1. sodium orthoantimonate (P2/c): a model fitted to full electron-phonon transport (PBEsol, on bands fitted to HSE06's) n-type PF_max (averaged over directions, model fitted to full electron-phonon matrix elements) 1.9 μW/(cm K²)